Simulation summary

Q: What does r2SCAN give for Al5Ba4Ge3 (space group P-6m2, No. 187)?
A: The magnetic moment is 0.00 μB per formula unit.

Q: What does r2SCAN give for LiTa4B5 (space group Cmcm)?
A: The total magnetic moment is 0.00 μB per formula unit.

Q: What does rev-vdW-DF2 give for VAlSe4 (space group P2/m, No. 10)?
A: The net magnetic moment is 0.20 μB per formula unit.

Q: What does HSE06+D3 give for wurtzite zinc telluride?
A: The total spin moment per formula unit is 0.00 μB.

Q: What does r2SCAN give for SnBeCu2Se4 (space group I-4, No. 82)?
A: The total magnetic moment per formula unit is 0.00 μB.

Task: estimate the r²SCAN+U result for Tb3CuO6 (space group P-1) (remark: 4f moments left out).
Answer: magnetic moment 0.00 μB/formula unit

Task: estimate the PBEsol result for Ni2PtCo (space group I-4m2, No. 119).
Answer: net magnetisation 3.39 μB per formula unit

Task: estimate the r2SCAN result for NiPt (space group R-3m, No. 166).
Answer: total spin moment 1.12 μB per formula unit

Task: estimate the PBE result for alpha-magnesium hydride (space group P42/mnm, No. 136).
Answer: total magnetic moment per formula unit 0.00 μB

Task: estimate the r2SCAN result for Ag6Co (space group R-3m, No. 166) (remark: another spin order may be lower).
Answer: magnetic moment 2.02 μB per formula unit

Task: estimate the r²SCAN+U result for InFe29O40 (space group I-4, No. 82).
Answer: total spin moment 47.00 μB per formula unit

Task: estimate the r2SCAN result for AlIn2La6 (space group P-62m, No. 189).
Answer: magnetic moment 3.1 μB/formula unit

Q: What does r2SCAN give for PtCoMn2N (space group P4/mmm, No. 123)?
A: The total magnetic moment per formula unit is 0.00 μB.

Q: What does PBE give for pyrite cobalt disulfide?
A: The total spin moment is 1.00 μB per formula unit.

Q: What does r2SCAN give for Fe3Y (space group R-3m, No. 166)?
A: The net magnetic moment is 6.54 μB per formula unit.

Q: What does r2SCAN give for Pt5InAs (space group P4/mmm)?
A: The net magnetic moment is 0.00 μB/formula unit.

Q: What does r2SCAN give for CuLa3O3Se2 (space group P4/nmm, No. 129)?
A: The net magnetic moment is 0.00 μB/formula unit.

Task: estimate the PBEsol result for Ir3Ni (space group Pm-3m, No. 221).
Answer: total magnetic moment 1.39 μB per formula unit

Task: estimate the HSE06 result for tetragonal Fe2B (space group I4/mcm).
Answer: magnetic moment per formula unit 5.42 μB

Q: What does SCAN give for Co2GeSi (space group Pmn21, No. 31) (remark: another spin order may be lower)?
A: The magnetic moment per formula unit is 1.04 μB.

Task: estimate the r2SCAN result for CuMnO3F (space group Imma).
Answer: total magnetic moment per formula unit 0.00 μB

Q: What does r2SCAN give for ZnCo2Mo (space group Fm-3m, No. 225)?
A: The total magnetic moment is 2.02 μB per formula unit.

Q: What does PBE give for In2NiMgLaLi (space group Cmcm, No. 63)?
A: The magnetic moment is 0.00 μB/formula unit.

Task: estimate the WC result for PtVSi (space group F-43m, No. 216) (remark: another spin order may be lower).
Answer: total magnetic moment per formula unit 1.00 μB

Task: estimate the PBEsol+SOC result for Fe3Si2 (space group R-3m) (remark: other calculations of this phase find no net moment).
Answer: total magnetic moment 4.58 μB per formula unit

Task: estimate the r²SCAN+rVV10 result for MnSbO4 (space group I41md, No. 109).
Answer: magnetic moment 4.00 μB per formula unit

Q: What does r²SCAN+rVV10 give for TaNi2Se3 (space group P21/m, No. 11) (remark: the magnetic order is undecided)?
A: The magnetic moment per formula unit is 0.00 μB.

Task: estimate the PBEsol result for GaCsSe3 (space group P21/c, No. 14).
Answer: magnetic moment 0.00 μB/formula unit

Task: estimate the r2SCAN result for Fe3Ti2Si (space group P63/mmc, No. 194).
Answer: magnetic moment 4.04 μB per formula unit

Task: estimate the PBEsol result for Ni5Co (space group Cmmm, No. 65).
Answer: magnetic moment per formula unit 4.83 μB

Q: What does r²SCAN+U give for BaFe2O9P2 (space group Pnma, No. 62)?
A: The total magnetic moment is 0.00 μB/formula unit.

Q: What does r²SCAN+rVV10 give for aluminum antimonide (space group Cm, No. 8)?
A: The net moment is 0.00 μB/formula unit.